DFT results

[r2SCAN+rVV10] K2Cu2ThSe4 (C2/m): K 3p PDOS per atom integrated over occupied states = 6.0, barycentre of the filled part of the K 3p band referenced to the valence band edge E_v = -14.45 eV, Cu 3d PDOS per atom integrated over occupied states = 9.8, barycentre of the filled part of the Cu 3d band referenced to the valence band edge E_v = -1.99 eV, Th 6d PDOS per atom integrated over occupied states = 2.4, Th 5f PDOS per atom integrated over occupied states = 0.7
[r2SCAN+rVV10] KNaCeBr6 (P42nm): K 3p PDOS per atom integrated over occupied states = 6.0, barycentre of the filled part of the K 3p band referenced to the valence band edge E_v = -11.72 eV, Ce 5d PDOS per atom integrated over occupied states = 2.0, Ce 4f PDOS per atom integrated over occupied states = 1.0, barycentre of the filled part of the Ce 4f band referenced to the valence band edge E_v = -0.88 eV, Br 4p PDOS per atom integrated over occupied states = 5.4
[DFT (r2SCAN)] Fe3GaN (R-3m): Fe 3d PDOS per atom integrated over occupied states = 6.7, occupied Fe 3d band center relative to the Fermi level = -2.95 eV, Ga 4s PDOS per atom integrated over occupied states = 1.3, occupied Ga 4s band center relative to the Fermi level = -7.92 eV, Ga 4p PDOS per atom integrated over occupied states = 2.6, occupied Ga 4p band center relative to the Fermi level = -3.93 eV
[DFT (r2SCAN)] Ba4RhAg (C2/c): Ba 5p PDOS per atom integrated over occupied states = 6.0, occupied Ba 5p band center relative to the Fermi level = -14.28 eV, Rh 4d PDOS per atom integrated over occupied states = 9.1, occupied Rh 4d band center relative to the Fermi level = -1.75 eV, Ag 4d PDOS per atom integrated over occupied states = 9.9, occupied Ag 4d band center relative to the Fermi level = -5.00 eV
[DFT (r2SCAN)] CsNa2Cu3As2 (R-3m): Cs 5p PDOS per atom integrated over occupied states = 6.0, barycentre of the filled part of the Cs 5p band referenced to the valence band edge E_v = -9.54 eV, Cu 3d PDOS per atom integrated over occupied states = 9.8, barycentre of the filled part of the Cu 3d band referenced to the valence band edge E_v = -2.62 eV, As 4s PDOS per atom integrated over occupied states = 1.7, barycentre of the filled part of the As 4s band referenced to the valence band edge E_v = -10.60 eV
[r2SCAN+rVV10] CuC10N2H8Br4 (P-1): C 2p PDOS per atom integrated over occupied states = 2.7, barycentre of the filled part of the C 2p band referenced to the valence band edge E_v = -5.72 eV, Br 4p PDOS per atom integrated over occupied states = 5.3, barycentre of the filled part of the Br 4p band referenced to the valence band edge E_v = -2.15 eV
[DFT (r2SCAN)] YIrIn (P-62m): Y 4d PDOS per atom integrated over occupied states = 2.0, occupied Y 4d band center relative to the Fermi level = -2.60 eV, Ir 5d PDOS per atom integrated over occupied states = 8.2, occupied Ir 5d band center relative to the Fermi level = -2.33 eV, In 5s PDOS per atom integrated over occupied states = 1.1, occupied In 5s band center relative to the Fermi level = -6.12 eV
[DFT (r2SCAN)] CeOSe (P4/nmm): Se 4p PDOS per atom integrated over occupied states = 4.4, barycentre of the filled part of the Se 4p band referenced to the valence band edge E_v = -2.11 eV
[DFT (r2SCAN)] MnS2 (Pnnm): Mn 3d PDOS per atom integrated over occupied states = 5.3, occupied Mn 3d band center relative to the Fermi level = -3.69 eV, S 3p PDOS per atom integrated over occupied states = 4.6, occupied S 3p band center relative to the Fermi level = -3.75 eV
[DFT (r2SCAN)] Sr2La2MgTi3O12 (P1): La 5d PDOS per atom integrated over occupied states = 1.1, barycentre of the filled part of the La 5d band referenced to the valence band edge E_v = -2.59 eV, La 4f PDOS per atom integrated over occupied states = 0.2, barycentre of the filled part of the La 4f band referenced to the valence band edge E_v = -1.60 eV, Ti 3d PDOS per atom integrated over occupied states = 2.0, barycentre of the filled part of the Ti 3d band referenced to the valence band edge E_v = -3.14 eV
[r2SCAN+rVV10] C12H11N5O (P21): N 2p PDOS per atom integrated over occupied states = 3.5, barycentre of the filled part of the N 2p band referenced to the valence band edge E_v = -4.62 eV
[DFT (r2SCAN)] Ca2Ir4GeSi3 (P-4m2): Ir 5d PDOS per atom integrated over occupied states = 8.2, occupied Ir 5d band center relative to the Fermi level = -3.41 eV, Ge 4s PDOS per atom integrated over occupied states = 1.4, occupied Ge 4s band center relative to the Fermi level = -9.65 eV, Ge 4p PDOS per atom integrated over occupied states = 2.9, occupied Ge 4p band center relative to the Fermi level = -4.37 eV